Computed values

Crystal, Space group, System, Method, Remark, Result
zirconium nickel arsenide Zr2NiAs2, P6_3/mmc, -, r2SCAN, -, bulk modulus 147 GPa
titanium aluminide (101)–lanthanum aluminate (11−20) interface, -, -, r²SCAN+rVV10, this method failed a lab check: a work of adhesion's change between two substrates, interface separation energy 1.83 J/m^2; W_adh (upper limit 2 × metal surface energy) 1.83 J/m^2; wetting angle 96 degrees
Mo2VSe2Te4, P3m1, "neutral vacancy on the Se sublattice (site 2 of 2), supercell size: 36 atoms", LDA, "doubtful: the moment doesn't fit the electron count, so bands are partly filled on this k-mesh", total spin magnetic moment of the cell 3.282 Bohr magnetons; maximum spin magnetic moment on a single atom 0.962 Bohr magnetons
amorphous Ga21Te79, -, -, r²SCAN+rVV10, a learned potential made the glass, harmonic specific heat at 100 K 0.174 J g⁻¹ K⁻¹; harmonic specific heat at 150 K 0.194 J g⁻¹ K⁻¹; harmonic specific heat at 200 K 0.203 J g⁻¹ K⁻¹; harmonic specific heat at 250 K 0.208 J g⁻¹ K⁻¹; harmonic specific heat at 300 K 0.210 J g⁻¹ K⁻¹; harmonic specific heat at 400 K 0.213 J g⁻¹ K⁻¹
MoSi2C3, Imm2, -, LDA, -, average DOS within approximately ±0.2 eV of the Fermi level 0.438 states/eV per atom
strontium calcium chromium fluoride SrCaCrF7, Pnma, -, r²SCAN+U, -, local magnetic moment on Cr 2.38 Bohr magnetons
lanthanum nickel silver phosphide LaNiAgP2, P4/nmm, -, r2SCAN, -, calculated band gap Eg 0.00 eV
intermetallic La6CoRuSn2, I4/mmm, -, r2SCAN, -, imaginary part of the interband dielectric function at 3 eV 16; imaginary part of the interband dielectric function at 5 eV 7.1
CaGa2O4, P21/c, "O vacancy, site 4e at 0.03 0.53 0.82", r²SCAN with HSE06 band edges, further charges may be stable, E(2+/0) - E_VBM 2.71 eV; E_CBM - E(2+/0) 2.17 eV
intermetallic Y3RuRh2, P4/mmm, -, r2SCAN, -, reflectivity for light of wavelength 450 nm 37 %; reflectivity for light of wavelength 550 nm 42 %; reflectivity for light of wavelength 633 nm 51 %; reflectivity for light of wavelength 650 nm 52 %
YCuW2O8, P2/c, at 300 K, r2SCAN, -, intragrain lattice thermal conductivity along a for a grain size of 100 nm 2.0 W/(m K); κL along b in a single 100 nm grain 0.96 W/(m K); κL ∥ c (within one 100 nm grain) 1.5 W/(m K)
K3B5O8(OH)2, Fdd2, -, r2SCAN, -, mean net atomic charge of K from Bader analysis 0.89 e; mean net atomic charge of H from Bader analysis 0.65 e; mean net atomic charge of B from Bader analysis 2.42 e; mean net atomic charge of O from Bader analysis -1.60 e
SrBAsO5, P3_121, -, r2SCAN, -, band gap pressure coefficient 25.1 meV/GPa; calculated band-gap deformation potential dE_g/d ln V -2.29 eV; calculated V(∂Eg^dir/∂V) -2.29 eV; bulk modulus B 91.2 GPa
I4/mmm La2BiO2(101) on P-4m2 Ga2AsP(001) [zincblende (100)], -, -, r²SCAN+rVV10, -, d_min (film–substrate) 1.88 Å; interfacial dipole -2.65 eV
diamond cubic Si, Fd-3m, Bi on Si's site next to interstitial C, HSE06, -, pair binding energy for Bi(Si)^• + C(i)^× → (Bi(Si)–C(i))^• (> 0 is attractive) 0.44 eV
rubidium zinc bromide RbZnBr3, C2/c, -, r²SCAN+rVV10, -, magnetic moment per atom 0.00 μ_B/atom